Simulation summary

Formula & Space group & Theory & Remark & Result \\
\hline
Nb2W3C2N3 & P-6m2 & DFT-PBEsol & doubtful & e-ph resistivity at 300 K (I ∥ c) 179.9 μΩ cm \\
rhombohedral GaPtSrBa & R3m, #160 & DFT-r2SCAN & - & e-ph resistivity at 300 K (I ∥ c) 102.9 μΩ cm; electron mean free path at 300 K 3.151 nm \\